With HSE06, we obtain for Sr₆La₂Al₅Ta₃O₂₄ in R-3m a theoretical band gap with spin-orbit coupling of 4.96 eV.
Calculations on Mg₂CdZnSe₄ in Cm ((001)-plane biaxial strain: +1.6%) with r2SCAN yield a volume of 26.4 Å³/atom.
Calculations on SrRh₆Se₈ in R-3 with r2SCAN yield a permittivity at 633 nm (ε1) of 4.7 and a permittivity at 633 nm (ε2) of 18.
Calculations on VCo6Ge in P4/mmm with optB86b-vdW+SOC yield a magnetic moment of 0.55 μB/atom.
With PET-OMAD-S (machine-learned potential), we obtain for Hf₄GeC₂P in P-6m2 a shear modulus (Hill average) of 103.1 GPa, a Young's modulus (Hill average) of 255.5 GPa, an elastic constant C11 of 270.7 GPa, an elastic constant C12 of 95.12 GPa, an elastic constant C13 of 112.2 GPa and an elastic constant C33 of 291.8 GPa.
With Boltzmann equation in r2SCAN, we obtain for B-type Dy₂O₃ a share of the lattice thermal conductivity that is tunnelling between modes at 300 K by the Boltzmann equation in r2SCAN of 12.21 %, a ratio of the lattice thermal conductivity in r2SCAN at 300 K in the best direction to that in the worst of 1.33, a lattice thermal conductivity in r2SCAN at 300 K in the worst direction of 3.43 W/(m K), a mean width of the phonons, as a share of their frequency, in r2SCAN at 300 K of 3.9 % and a mean lattice thermal conductivity at 300 K by the Boltzmann equation in r2SCAN of 3.90 W/(m K).
Calculations on LaAgOTe in P4/nmm with HSE06 yield a theoretical band gap of 2.40 eV.
Calculations on Ba₃InRhO₆ in R-3c with r2SCAN yield a mean Bader charge (Ba) of 1.54 e, a mean Bader charge (In) of 1.79 e, a mean Bader charge (Rh) of 1.22 e and a mean Bader charge (O) of -1.27 e.
Calculations on TiNb2Sn in P42/mmc with PBEsol+DMFT yield a largest lasting moment of a d shell in the paramagnet of 0.336 μB, a largest instantaneous moment of a d shell of 1.754 μB and a mass enhancement of the quasiparticles of 1.213.
Calculations on CaAgSeCl in R-3m with rVV10 yield a volume of 24.8 Å³/atom.
With r2SCAN, we obtain for DyZrN₂ in R-3m a bulk modulus of 221 GPa.
With r2SCAN+rVV10, we obtain for Cs₃Na₂PuBr₉ in P-3m1 an electron mass (along c) of 49 m_e.
Calculations on Pb₄SnS₄Se in R-3m ((0001)-plane biaxial strain: +2%) with GAM yield a theoretical smallest direct gap of 0.738 eV.
Calculations on Hg₃ZrS₂Cl₆ in P-3m1 with r2SCAN+rVV10 yield an energy above hull of 12 meV/atom, a cohesive energy of 3.10 eV/atom, a density of 4.85 g/cm³ and a formation energy with spin-orbit coupling of -1.248 eV/atom. Experiment gives Hg3ZrS2Cl6 (monoclinic) a density of 5.13 g/cm³ (X-ray density).
Calculations on a-Se-Te-In-Ag (30 at.% Te, 11 at.% In and 7 at.% Ag, balance Se) with r2SCAN+rVV10 (remark: a learned potential made the glass; its conductivities tend to be high) yield a Cahill-Pohl minimum thermal conductivity at 300 K of 0.29 W/(m K), a Cahill-Pohl minimum thermal conductivity at high temperature of 0.29 W/(m K), a longitudinal speed of sound of 2.45 km/s and a transverse speed of sound of 1.29 km/s.
With HSE06+D3, we obtain for Tl₂MnTe₂ in R-3m (remark: the magnetic order is undecided) a magnetic moment of 0.00 μB/atom.
Calculations on Ba₂HfTiRh₂P₄ in C222 with PET-OMAD-S (machine-learned potential) yield a lowest optical phonon at the zone centre (negative if imaginary) of 80.73 cm⁻¹.
With r2SCAN+D3(BJ)-ATM, we obtain for BiSbNb₂O₈ in P-1 (remark: doubtful: it includes the strain energy of another functional's geometry) an energy of mixing from BiNbO4 and SbNbO4 in the P-1 structure of -6.219 meV/atom.
Calculations on Na₃Mn₂O₆ in C2 with r2SCAN+U yield a magnetisation of 0.47 T and a spin polarisation at Fermi level of 100 %.
With r2SCAN, we obtain for YMgPdAu in F-43m a unscreened plasma energy of free electrons of 6.48 eV, a lowest plasmon of 11.51 eV, a plasmonic quality −ε1/ε2 at 633 nm of 2.5, a sunlight absorbed by an opaque piece of 25 %, a daylight through a 10 nm film of 61 % and a mean interband ε2 from 800 to 2500 nm of 27.
With HSE06+BSE, we obtain for KGaSe₂ in I4/mcm a refractive index at 589 nm with excitons of 2.565.
Calculations on La₆Ge₂TeSe₃ in C2/m with r2SCAN+rVV10 yield a states at the Fermi level per eV per atom of its element (Se 4p) of 0.046.
Calculations on Mg₃Ni₂AuIn₃ in P-62m with r2SCAN yield a width of hyperbolic range of 0.00 eV and a mean interband ε2 from 800 to 2500 nm of 55.
Calculations on an oxygen monovacancy in Lu₂Ti₄O₁₁ in C2/c (at (0.13, 0.2, 0.95), Wyckoff 8f) with DD-RSH-CAM (remark: further charges may be stable) yield a transition level above valence band (+2/+1) of 4.40 eV, a transition level below conduction band (+2/+1) of 1.61 eV, a transition level above valence band (+1/0) of 4.67 eV and a transition level below conduction band (+1/0) of 1.34 eV.
Calculations on Na₃PaPu₃Se₈ in R-3m with r2SCAN+rVV10 yield an electron mass (in the ab plane) of 23 m_e.
With r2SCAN, we obtain for Sr₂VO₄F in P2₁/c a volume of 15.8 Å³/atom.
Calculations on an YSi(010) (Cmcm) contact to Bi₂In₄S₉(101) (P2₁/m) with r2SCAN+rVV10 with HSE06 band edges (remark: this method failed a lab check: a barrier's change between two metals on one substrate) yield an electron barrier of -0.11 eV and a hole barrier of 2.41 eV.
Calculations on a-B:H (32 at.% H, density 1.469 g/cm³) with r2SCAN+rVV10 (remark: a learned potential made the glass) yield a pressure of 0.0 GPa.
Calculations on Rb₂SnAs₂ in Ibam with optB88-vdW yield a formation energy of -0.46 eV/atom.
Calculations on CuIn₂AsS₂ in I-4m2 with r2SCAN yield a formation energy of -0.52 eV/atom.
Calculations on HfB₁₂(100) (Fm-3m) deposited on 4H SiC(11-20) with r2SCAN+rVV10 yield a shortest distance across of 1.59 Å and an interface dipole of -0.434 eV.
With r2SCAN+U, we obtain for olivine CoPO₄ (at a temperature of 600 K) a median free path (heat carriers) of 13 nm, a median speed (heat carriers) of 3.5 km/s and a median lifetime (heat carriers) of 3.9 ps.